Calculated properties

| Formula | Symmetry | Method | Result |
|---|---|---|---|
| Cs3CuSnTe4 | P212121 | r²SCAN | unit-cell volume (Z = 4) 1526 Å³; volume per atom 42.40 Å³ |
| rhombohedral MnCo₅Ga₂ | R3̄m | r²SCAN | unit-cell volume (hexagonal axes) 276.5 Å³; number of formula units Z 3 |